| crystal | symmetry | case | theory | result |
|---|---|---|---|---|
| Ta2N | P-3m1 | - | r2SCAN | net magnetization 0.00 μB/atom |
| cubic CuCs$_{2}$F$_{6}$ | Fm-3m, cubic | V$_\text{Cs}$ (q = 0) center, 36-atom host supercell | SCAN | net spin magnetic moment per cell 3 μB; largest local magnetic moment (spin contribution) 0.485 μB |
| tetragonal Ga$_{2}$Ru$_{2}$LaB | P4/mmm, tetragonal | - | r2SCAN | density 8.23 g/cm³; energy above the convex hull of competing phases -104 meV/atom; cohesive energy 5.41 eV/atom; electronic DOS g(E$_{F}$) 0.24 per eV per atom |
| rock salt scandium monoantimonide | Fm-3m, cubic | wavelength: 633, thickness: 10 | r²SCAN+rVV10 | lowest plasma energy ħω_p over all polarisations 2.72 eV; optical reflectance for 633 nm light 45 %; LSPR quality factor −ε′/ε″ (λ = 633 nm) 0.00; lightness in CIE L*a*b* colour space 72; a* (CIE 1976 L*a*b*) 1; b* value 0.00 |